First-principles data

- YAlC in No. 63, mobile holes (h⁺): HSE06+SOC largest ratio of power factor to scattering time at 300 K 0.21 ×10¹⁰ W/(m K² s), largest ratio of power factor to scattering time at 600 K 0.063 ×10¹⁰ W/(m K² s), largest ratio of power factor to scattering time at 900 K 0.0046 ×10¹⁰ W/(m K² s)
- Cs3HgBr5 in No. 62, (011) face, Br-terminated, with Br and Hg beneath, from the bulk band edges: HSE06 E_vac − E_CBM 3.59 eV
- CuBSe2 in No. 33, v_Se, at (0.11, 0.14, 0.61) on Wyckoff site 4a, growth optimized to form this defect: r2SCAN with HSE06 band edges (remark: further charges may be stable) formation energy at the VBM for charge state +2 1.62 eV, formation energy at the VBM for charge state +1 2.31 eV, formation energy at the VBM for charge state 0 2.15 eV, formation energy at the VBM for charge state -1 3.39 eV, formation energy at the VBM for charge state -2 4.24 eV
- Ge(TeO3)2 in No. 14, Ge_i, optimal growth conditions for forming the defect: r2SCAN with HSE06 band edges (remark: further charges may be stable) formation energy at the VBM for charge state +4 -3.02 eV, formation energy at the VBM for charge state +3 -1.77 eV, formation energy at the VBM for charge state +2 -1.27 eV, formation energy at the VBM for charge state +1 1.44 eV, formation energy at the VBM for charge state 0 4.29 eV
- Ga2TeSe2 in I41md, Ga vacancy: r2SCAN+rVV10 with HSE06 band edges photoluminescence linewidth at 300 K for recombination of a valence-band hole with the defect in charge state -2 0.50 eV
- interface of Ge with InGaP (In fraction 0.625), strained to Ge (110): HSE06+SOC (remark: this method failed a lab check: barrier for electrons) CBO (In0.625Ga0.375P − Ge) 0.127 eV
- Sr3Pt3Sn in No. 63: r2SCAN EFG V_zz (Sn) 2.94 ×10²¹ V/m²
- NbPtGa in No. 216: r2SCAN frequency of the highest phonon mode 254 cm^-1, highest LO phonon frequency at Γ 240 cm^-1, first moment of the normalized phonon density of states 173 cm^-1, Θ_D from the first moment of the phonon DOS 331 K, maximum phonon gap 13 cm^-1, ZPVE 32.1 meV atom⁻¹